Calculated properties

monoclinic La6CP2S3 in C2/m / r²SCAN+rVV10 / CIELAB lightness 55 / a* coordinate in CIELAB color space -5 / color parameter b* -5 / CIE 1976 a,b chroma 7
Ga3PAsSb in P-4m2, Sn substituting for As, 1 in 4 / HSE / computed largest eigenvalue gap in the neighborhood of the Fermi level 0.442 eV / computed E_LUMO − E_HOMO 0.000 eV